Simulation summary

When CrMoSiO6 (P4_2nm) (for T = 300 K) is calculated with r2SCAN+U, the frequency below which heat is carried (50%) is 102 cm-1 and the frequency below which heat is carried (90%) is 226 cm-1.

When MgMnF6 (R-3) (for T = 600 K) is calculated with r2SCAN+U, the frequency below which heat is carried (50%) is 75 cm-1 and the frequency below which heat is carried (90%) is 328 cm-1.

When Sr2MnAs2 (Ibam) (at 600 K) is calculated with r2SCAN+rVV10, the frequency below which heat is carried (50%) is 47 cm-1 and the frequency below which heat is carried (90%) is 118 cm-1.

When KEu2I5 (P2_1/c) (for T = 300 K) is calculated with r2SCAN+rVV10, the frequency below which heat is carried (50%) is 18 cm-1 and the frequency below which heat is carried (90%) is 56 cm-1.

We ran r2SCAN+U on ZnNiMnF6 (P-31c) (for T = 300 K) and found that its frequency below which heat is carried (50%) is 62 cm-1 and its frequency below which heat is carried (90%) is 165 cm-1.

When FeSn(PO4)2 (P2_1/m) (for T = 300 K) is calculated with r2SCAN+U, the frequency below which heat is carried (50%) is 53 cm-1 and the frequency below which heat is carried (90%) is 123 cm-1.

When ordered In0.5GaAl0.5O3 (C2/c) (for T = 600 K) is calculated with r²SCAN, the frequency below which heat is carried (50%) is 70 cm-1 and the frequency below which heat is carried (90%) is 174 cm-1.

We ran r²SCAN on ScAlWO6 (P-31c) (at 600 K) and found that its frequency below which heat is carried (50%) is 72 cm-1 and its frequency below which heat is carried (90%) is 233 cm-1.

We ran r²SCAN on CaAg2V4O12 (P4/nbm) (for T = 300 K) and found that its frequency below which heat is carried (50%) is 49 cm-1 and its frequency below which heat is carried (90%) is 256 cm-1.

When ZnTe6O13 (R-3) (for T = 300 K) is calculated with r²SCAN, the frequency below which heat is carried (50%) is 33 cm-1 and the frequency below which heat is carried (90%) is 184 cm-1.

We ran r²SCAN on ordered CuAlTe0.5S1.5 (C2) (for T = 300 K) and found that its frequency below which heat is carried (50%) is 34 cm-1 and its frequency below which heat is carried (90%) is 60 cm-1.

When CuBe2GaS4 (I-42m) (for T = 300 K) is calculated with r²SCAN, the frequency below which heat is carried (50%) is 59 cm-1 and the frequency below which heat is carried (90%) is 185 cm-1.

When ordered Na1.5Li1.5FeF6 (Ia-3d) (for T = 300 K) is calculated with r2SCAN+U, the frequency below which heat is carried (50%) is 40 cm-1 and the frequency below which heat is carried (90%) is 313 cm-1.

We ran r²SCAN on SrCoN3 (C2/m) (at 300 K) and found that its frequency below which heat is carried (50%) is 41 cm-1 and its frequency below which heat is carried (90%) is 113 cm-1.

We ran r²SCAN on SrBiF7 (P21/m) (at 300 K) and found that its frequency below which heat is carried (50%) is 53 cm-1 and its frequency below which heat is carried (90%) is 279 cm-1.

When K2Zn4Mn2Si4O15 (Imm2) (at 300 K) is calculated with r2SCAN+U, the frequency below which heat is carried (50%) is 57 cm-1 and the frequency below which heat is carried (90%) is 155 cm-1.

When ZnNiFe4O8 (R3m) (for T = 300 K) is calculated with r2SCAN+U, the frequency below which heat is carried (50%) is 65 cm-1 and the frequency below which heat is carried (90%) is 135 cm-1.

We ran r²SCAN on NaNdO2 (I41/amd) (at 300 K) and found that its frequency below which heat is carried (50%) is 55 cm-1 and its frequency below which heat is carried (90%) is 219 cm-1.

We ran r²SCAN on Al3O3(PO4) (R3m) (for T = 600 K) and found that its frequency below which heat is carried (50%) is 105 cm-1 and its frequency below which heat is carried (90%) is 379 cm-1.

We ran r2SCAN+U on SrLa3Mn3CrO12 (R3) (at 600 K) and found that its frequency below which heat is carried (50%) is 101 cm-1 and its frequency below which heat is carried (90%) is 440 cm-1.

When KY2CuS4 (Cmcm) (for T = 600 K) is calculated with r²SCAN, the frequency below which heat is carried (50%) is 49 cm-1 and the frequency below which heat is carried (90%) is 119 cm-1.

We ran r²SCAN on Y2TeO6 (P2_1/c) (for T = 300 K) and found that its frequency below which heat is carried (50%) is 55 cm-1 and its frequency below which heat is carried (90%) is 180 cm-1.

When CuFeAlO4 (P4_122) (for T = 600 K) is calculated with r2SCAN+U, the frequency below which heat is carried (50%) is 58 cm-1 and the frequency below which heat is carried (90%) is 234 cm-1.

We ran r²SCAN on La2CuZnAs2O2 (P-4m2) (for T = 600 K) and found that its frequency below which heat is carried (50%) is 62 cm-1 and its frequency below which heat is carried (90%) is 374 cm-1.